First-principles data

* In2Ga3N5 (Imm2): r2SCAN meta-GGA lowest optical-branch frequency at the BZ center (negative for an imaginary mode) 92.83 cm-1, Tr(κ_L)/3 at 300 K 56.82 W m⁻¹ K⁻¹, mean phonon thermal conductivity κ_ph at 300 K, excluding phonon-isotope scattering 61.23 W m⁻¹ K⁻¹